Computed values

Formula & Symmetry & Method & Result \\
\hline
Be2HgSSe2 & Cmc21 & PBE0 & cell volume V (24 atoms) 463.6 Å³ \\
galena (PbS) & Fm-3m & LDA & cell volume 200.8 Å³; number of atoms in the cell 8 \\
HgTi6N4 & Cmcm & r²SCAN+rVV10 & unit cell volume 514.8 Å³; number of formula units Z 4 \\
Pd2S3 & Pmmn & vdW-DF3-opt2 & volume of the unit cell 210.9 Å³; number of formula units Z 2; volume per atom 21.09 Å³ \\
PNbS4 & I-4 & r²SCAN & unit cell volume (Z = 2) 310.0 Å³; volume per atom 25.84 Å³ \\
Fe1 Mn1 Ni2 & P4/mmm & r²SCAN & unit cell volume (Z = 1) 47.40 Å³; volume per atom 11.85 Å³ \\
K2MnF4 & I4/mmm & LDA & unit cell volume 214.2 Å³; number of atoms in the cell 14 \\
Si1 Sn1 & I-4m2 & MACE-MPA-0 (machine-learned potential) & unit cell volume 86.80 Å³; number of atoms in the cell 4 \\
Ge1 Ru2 Zn1 & P4/mmm & optB88-vdW & unit cell volume (Z = 1) 56.36 Å³; volume per atom 14.09 Å³ \\
CdCl2 & R-3m & LDA & volume of the conventional unit cell (hexagonal axes) 208.1 Å³; number of formula units Z 3 \\
Cu1 Li1 Na1 O8 W2 & P1 & SevenNet-0 (machine-learned potential) & unit cell volume (Z = 1) 156.7 Å³ \\
In1 Pd1 Zn1 Zr2 & Cmmm & GGA-PBE & unit cell volume 391.4 Å³; number of formula units Z 4 \\
Nb3Co2Mo2 & R-3m & HISS & conventional cell volume (hexagonal axes) 329.2 Å³; number of atoms in the cell 21 \\
Bi2 Li2 Th1 & P-3m1 & r²SCAN+SOC & unit cell volume (5 atoms) 142.4 Å³ \\
Cd2Co3O8 & P-1 & r²SCAN+U & unit cell volume (Z = 1) 140.8 Å³; volume per atom 10.83 Å³ \\
Al1 Nb1 & P-6m2 & PET-OMat-S (machine-learned potential) & unit cell volume 34.93 Å³; number of formula units Z 1 \\
delta′-LiAl$_3$ & - & PBE0 & unit cell volume 64.64 Å³; number of atoms in the cell 4 \\
B2 Ti2 W1 & P4/mbm & BEEF-vdW & unit cell volume (Z = 2) 115.7 Å³ \\
Al2 N1 P1 & P3m1 & GGA-PBE & volume of the conventional unit cell (4 atoms) 61.08 Å³; volume per atom 15.27 Å³ \\
C2 V3 & R-3c & r²SCAN & volume of the conventional unit cell (hexagonal axes) 305.1 Å³; number of atoms in the cell 30 \\
Ag1 Rb1 Te1 & P4/nmm & GGA-PBE & cell volume V 203.1 Å³; number of formula units Z 2; volume per atom 33.85 Å³ \\
C1 Ti1 V1 & I-42d & r²SCAN & unit cell volume 288.0 Å³; number of atoms in the cell 24 \\
ScCo6As4 & P-6m2 & r²SCAN & unit cell volume 141.9 Å³; number of formula units Z 1 \\
Au1 O2 Y1 & R-3m & MACE-MPA-0 (machine-learned potential) & volume of the conventional unit cell (hexagonal axes, 12 atoms) 205.0 Å³ \\